Crystal  Space group  System  Method  Remark  Result
GaLaCa2S5  Cmc21  -  r2SCAN  -  theoretical density 3.66 g/cm^3; ΔE vs. competing phases 51 meV/atom; cohesive energy Ec 4.84 eV per atom
amorphous Fe-B-P alloy (24 at.% B and 6 at.% P, balance Fe)  -  -  r2SCAN  a learned potential made the glass  mass per unit volume 7.06 g/cm^3
amorphous Si59Al41 oxynitride with 22% N  -  -  a learned potential  -  mass per unit volume 2.655 g/cm^3; atomic density 79.265 atoms/nm³; mean cation coordination number 4.094
ScTh2P2ON  R3m  -  r2SCAN  -  theoretical density 7.37 g/cm^3; ΔE vs. competing phases 29 meV/atom; cohesive energy Ec 6.64 eV per atom
Pd4Mn  I4/m  -  r2SCAN  -  theoretical density 10.71 g/cm^3; ΔE vs. competing phases 9 meV/atom; cohesive energy Ec 4.22 eV per atom; density of states at the Fermi energy 0.97 per eV per atom
CdGa4Sb4Se  R3m  -  r2SCAN  -  theoretical density 5.51 g/cm^3; ΔE vs. competing phases 7 meV/atom; cohesive energy Ec 2.85 eV per atom
AgCd4  I4/m  -  r2SCAN  -  theoretical density 9.092 g/cm^3; mean nearest-neighbour distance 3.033 Å; mean Cd–neighbor distance (12 nearest neighbors) 3.068 Å
Ga8Au5Cs  Cmmm  -  r2SCAN+rVV10  -  theoretical density 9.38 g/cm^3; ΔE vs. competing phases 38 meV/atom; cohesive energy Ec 3.37 eV per atom; density of states at the Fermi energy 0.30 per eV per atom
Ni2Te  P63/mmc  -  r2SCAN  -  theoretical density 8.74 g/cm^3; ΔE vs. competing phases 220 meV/atom; cohesive energy Ec 3.77 eV per atom; density of states at the Fermi energy 0.79 per eV per atom
LiTiAs  P63/mmc  -  r2SCAN  -  theoretical density 4.58 g/cm^3; cohesive energy Ec 3.65 eV per atom; density of states at the Fermi energy 0.623 per eV per atom
Ni2MgO4  Imma  -  r2SCAN+U  -  theoretical density 4.91 g/cm^3; ΔE vs. competing phases 3 meV/atom
Pt10Mn  C2/m  -  PBEsol  -  theoretical density 20.42 g/cm^3; mean nearest-neighbour distance 2.714 Å; a-axis lattice constant 14.06 Å; lattice constant b 3.893 Å; unit-cell edge length c 6.180 Å; ∠(a, c) of the conventional cell 105.2 degrees
W2ZrC3  Immm  -  r2SCAN  -  theoretical density 12.31 g/cm^3; mean nearest-neighbour distance 2.191 Å; a-axis lattice constant 3.131 Å; lattice constant b 4.477 Å; unit-cell edge length c 9.526 Å; average distance from the W site to its 6 nearest neighbors 2.215 Å
RuNb4Ge3  I4/mcm  -  r2SCAN  -  theoretical density 8.91 g/cm^3; ΔE vs. competing phases 67 meV/atom; cohesive energy Ec 5.91 eV per atom; density of states at the Fermi energy 0.62 per eV per atom
ZnMgTeSe  R3m  -  r2SCAN+rVV10  -  theoretical density 4.51 g/cm^3; ΔE vs. competing phases 38 meV/atom; cohesive energy Ec 3.14 eV per atom
Ge2WO5  P21/c  -  r2SCAN+rVV10  -  theoretical density 5.42 g/cm^3; ΔE vs. competing phases 136 meV/atom; cohesive energy Ec 5.60 eV per atom
CeCa2O4  Pbam  -  r2SCAN  -  theoretical density 4.66 g/cm^3; ΔE vs. competing phases 39 meV/atom; cohesive energy Ec 6.18 eV per atom
NbIn2O5  Cc  -  r2SCAN  -  theoretical density 6.08 g/cm^3; ΔE vs. competing phases 48 meV/atom; cohesive energy Ec 5.40 eV per atom
amorphous aluminum titanium magnesium oxide (Al0.51Ti0.4Mg0.09O1.655)  -  -  r2SCAN+rVV10  a learned potential made the glass  density (d) 3.496 g/cm^3; Young modulus 132.989 GPa; mean cation coordination number 5.040; mean nearest-neighbour bond distance 1.883 Å; formation energy -3.236 eV per atom
CuAu3  I4/mmm  -  r2SCAN  -  theoretical density 16.79 g/cm^3; mean nearest-neighbour distance 2.833 Å; a-axis lattice constant 4.006 Å; unit-cell edge length c 8.066 Å; average distance from the Cu site to its 12 nearest neighbors 2.839 Å
LaSbTe3  P21/m  -  r2SCAN+rVV10  -  theoretical density 5.96 g/cm^3; ΔE vs. competing phases 150 meV/atom; cohesive energy Ec 3.79 eV per atom
amorphous La66Hf22Ba12 oxide  -  -  r2SCAN+rVV10  a learned potential made the glass  density (d) 6.633 g/cm^3; Young modulus 76.924 GPa; mean cation coordination number 6.271; mean nearest-neighbour bond distance 2.414 Å; formation energy -3.628 eV per atom
V4IBr7  P3m1  -  r2SCAN+D3(BJ)  not the ground state  theoretical density 4.635 g/cm^3; mean nearest-neighbour distance 2.653 Å; a-axis lattice constant 7.670 Å; unit-cell edge length c 6.260 Å; mean I–neighbor distance (3 nearest neighbors) 2.804 Å; mean Br–neighbor distance (3 nearest neighbors) 2.644 Å
Ti3TaC2  R-3m  -  r2SCAN+rVV10  -  theoretical density 7.27 g/cm^3; ΔE vs. competing phases 65 meV/atom; cohesive energy Ec 7.12 eV per atom; density of states at the Fermi energy 0.72 per eV per atom
Hg2ZnS3  P1  -  r2SCAN+rVV10  -  theoretical density 6.95 g/cm^3; ΔE vs. competing phases 23 meV/atom; cohesive energy Ec 2.53 eV per atom
Bi4Pt3RhBa2  P-4m2  -  r2SCAN+rVV10  -  theoretical density 11.6 g/cm^3
amorphous As5Te50S45  -  -  r2SCAN+rVV10  a learned potential made the glass  mass per unit volume 4.35 g/cm^3
Cu4Sc3YSi4  C2/m  -  r2SCAN  -  theoretical density 4.930 g/cm^3; mean nearest-neighbour distance 2.514 Å; a-axis lattice constant 15.59 Å; lattice constant b 4.058 Å; unit-cell edge length c 7.029 Å; ∠(a, c) of the conventional cell 116.6 degrees
Rh2Co3  I4/mmm  -  r2SCAN  -  theoretical density 10.3 g/cm^3
Ta2W2S5Te3  P3m1  -  r2SCAN+D3(BJ)  -  theoretical density 8.258 g/cm^3; mean nearest-neighbour distance 2.521 Å; a-axis lattice constant 3.372 Å; unit-cell edge length c 26.00 Å; average distance from the Ta site to its 6 nearest neighbors 2.606 Å
Ti16Hf16C32N  Cm  NM calculation  r2SCAN  -  theoretical density 9.12 g/cm^3; cohesive energy Ec 7.48 eV per atom; density of states at the Fermi energy 0.125 per eV per atom
amorphous Hf59Si23Y18 oxynitride with 24% N  -  -  r2SCAN+rVV10  a learned potential made the glass  mass per unit volume 7.35 g/cm^3